Computed values

Q: What does PET-OMAD-S (machine-learned potential) give for Hg2Ca2AsSb (P4mm)?
A: The cell volume is 178.1 Å³, the number of atoms in the cell is 6 and the volume per atom is 29.68 Å³.

Task: estimate the BEEF-vdW result for bcc copper.
Answer: volume of the unit cell (2 atoms) 24.69 Å³

Q: What does PBEsol give for dilithium peroxide (P-6m2)?
A: The conventional cell volume is 32.77 Å³, the number of atoms in the cell is 4 and the volume per atom is 8.192 Å³.

Task: estimate the HSE06 result for MgHfCuZn (Imm2).
Answer: unit cell volume (Z = 2) 133.6 Å³

Task: estimate the r2SCAN+rVV10 result for LiZrCoPb (P4222).
Answer: cell volume V 266.0 Å³ and number of atoms in the cell 16

Q: What does r2SCAN give for Ni3CuAl2 (Cmmm)?
A: The unit cell volume is 137.5 Å³, the number of atoms in the cell is 12 and the volume per atom is 11.46 Å³.

Task: estimate the PET-OMat-S (machine-learned potential) result for Mn2SeTe (Pmmn) (remark: not the ground state).
Answer: volume of the unit cell 174.6 Å³ and number of formula units Z 2

Task: estimate the PET-OMAD-S (machine-learned potential) result for zinc tin diphosphide (Fdd2).
Answer: volume of the conventional unit cell (32 atoms) 712.9 Å³